Computed values

- K2SnF6 (P-3m1): r2SCAN meta-GGA theoretical density 3.76 g/cm^3, energy relative to competing phases -68 meV/atom, E_coh 4.13 eV atom⁻¹
- F2O2RbW (P4/mmm, No. 123): r²SCAN+rVV10 theoretical density 6.00 g/cm^3, energy relative to competing phases 34 meV/atom, E_coh 5.48 eV atom⁻¹, total density of states (TDOS) at E_F 0.12 per eV per atom
- Cs2I6Sb (Fm-3m, No. 225): r2SCAN meta-GGA theoretical density 4.63 g/cm^3, energy relative to competing phases 24 meV/atom, E_coh 2.27 eV atom⁻¹, total density of states (TDOS) at E_F 0.41 per eV per atom
- wurtzite manganese(II) oxide: r²SCAN+U theoretical density 4.43 g/cm^3, energy relative to competing phases -101 meV/atom [experimental value: MnO (rock salt, Fm-3m): density 5.365 g/cm³ (298 K, X-ray)]
- CSe3Zn (R-3c, No. 167): r2SCAN meta-GGA theoretical density 5.097 g/cm^3, mean nearest-neighbour (NN) spacing 2.013 Å, cell length a 6.099 Å, unit-cell parameter c 19.07 Å, average first-shell bond length around the Se site 1.851 Å
- CsZnAs (P4/nmm): r²SCAN+rVV10 theoretical density 5.50 g/cm^3, E_coh 2.39 eV atom⁻¹, total density of states (TDOS) at E_F 0.02 per eV per atom
- BaS4Th2 (I-42d, No. 122): r2SCAN meta-GGA theoretical density 7.10 g/cm^3, energy relative to competing phases 172 meV/atom, E_coh 5.81 eV atom⁻¹, total density of states (TDOS) at E_F 0.78 per eV per atom
- C24ClF11Pb6 (P1, No. 1): r²SCAN+rVV10 theoretical density 5.26 g/cm^3, energy relative to competing phases 39 meV/atom, E_coh 6.15 eV atom⁻¹, total density of states (TDOS) at E_F 0.00 per eV per atom
- TaWN (P3m1): DFT (PBEsol) theoretical density 16.60 g/cm^3, mean nearest-neighbour (NN) spacing 2.128 Å, cell length a 3.040 Å, unit-cell parameter c 4.733 Å, mean distance d_avg of the 3 nearest atoms from the Ta site 2.157 Å
- Si(BO3)Cl (P-3): vdW-DF-cx theoretical density 1.89 g/cm^3, energy relative to competing phases 40 meV/atom
- cubic antiperovskite ClNa3O, under biaxial strain of +0.5% in the (001) plane: r2SCAN meta-GGA theoretical density 2.239 g/cm^3, mean nearest-neighbour (NN) spacing 2.417 Å, d_min(Na–first shell) 2.225 Å, longest Na–neighbour distance in the first coordination sphere 2.240 Å, ε_⊥ (normal to the (001) plane) -0.174 %
- F4H3Li (R32, No. 155): DFT (PBE) theoretical density 1.94 g/cm^3, energy relative to competing phases 16 meV/atom, E_coh 3.56 eV atom⁻¹
- full-Heusler GaRu2Ti: r2SCAN meta-GGA theoretical density 9.54 g/cm^3, energy relative to competing phases -15 meV/atom, E_coh 5.71 eV atom⁻¹, total density of states (TDOS) at E_F 0.79 per eV per atom
- CuInMnNi3 (R3m, No. 160): r2SCAN meta-GGA theoretical density 8.76 g/cm^3, energy relative to competing phases 92 meV/atom, E_coh 4.01 eV atom⁻¹, total density of states (TDOS) at E_F 0.70 per eV per atom
- LaNi3N (Pm-3m): r2SCAN meta-GGA theoretical density 8.31 g/cm^3, E_coh 4.64 eV atom⁻¹, total density of states (TDOS) at E_F 0.227 per eV per atom
- mitrofanovite Pt3Te4 (R-3m): r²SCAN+rVV10 theoretical density 10.97 g/cm^3, energy relative to competing phases -6 meV/atom, E_coh 4.46 eV atom⁻¹, total density of states (TDOS) at E_F 0.29 per eV per atom